Computed values

crystal  space group  theory  result
Sc4RuCu2Al  R-3m  r2SCAN  unscreened intraband plasma energy 3.78 eV; smallest principal value of unscreened ħω_p 3.04 eV; energy of the lowest plasmon mode 13.28 eV; opaque-surface solar absorptance α_sol 43 %; VLT (10 nm film) 28 %; energy width ΔE of the hyperbolic window 0.00 eV
CaMg4Rh2  P42/mnm  r2SCAN  unscreened intraband plasma energy 4.66 eV; smallest principal value of unscreened ħω_p 4.53 eV; energy of the lowest plasmon mode 9.97 eV; plasmonic figure of merit −ε′/ε″ at 633 nm 0.60; opaque-surface solar absorptance α_sol 34 %; VLT (10 nm film) 29 %
Ca2IrPt3Ge4  P-4m2  r2SCAN  unscreened intraband plasma energy 4.39 eV; smallest principal value of unscreened ħω_p 2.31 eV; energy of the lowest plasmon mode 15.09 eV; plasmonic figure of merit −ε′/ε″ at 633 nm 0.36; opaque-surface solar absorptance α_sol 39 %; VLT (10 nm film) 30 %
La3Ga11 intermetallic  #71  r2SCAN  unscreened intraband plasma energy 4.18 eV; smallest principal value of unscreened ħω_p 4.07 eV; energy of the lowest plasmon mode 13.51 eV; plasmonic figure of merit −ε′/ε″ at 633 nm 0.29; opaque-surface solar absorptance α_sol 32 %; VLT (10 nm film) 16 %
Zr7Bi2 intermetallic  #189  r2SCAN  unscreened intraband plasma energy 1.93 eV; smallest principal value of unscreened ħω_p 1.78 eV; energy of the lowest plasmon mode 16.55 eV; plasmonic figure of merit −ε′/ε″ at 633 nm 0.06; opaque-surface solar absorptance α_sol 42 %; VLT (10 nm film) 23 %
CuGa2 intermetallic  #225  r2SCAN  unscreened intraband plasma energy 9.13 eV; energy of the lowest plasmon mode 14.49 eV; plasmonic figure of merit −ε′/ε″ at 633 nm 0.01; opaque-surface solar absorptance α_sol 21 %; VLT (10 nm film) 12 %; average interband dielectric loss factor ε″ over the 800–2500 nm band 23
CrMnFeGa intermetallic  #216  r2SCAN  unscreened intraband plasma energy 2.93 eV; energy of the lowest plasmon mode 15.84 eV; opaque-surface solar absorptance α_sol 51 %; VLT (10 nm film) 22 %; average interband dielectric loss factor ε″ over the 800–2500 nm band 28
zirconium manganese germanide (ZrMnGe)  #129  r2SCAN  unscreened intraband plasma energy 3.59 eV; smallest principal value of unscreened ħω_p 2.93 eV; energy of the lowest plasmon mode 17.20 eV; opaque-surface solar absorptance α_sol 48 %; VLT (10 nm film) 27 %; energy width ΔE of the hyperbolic window 0.00 eV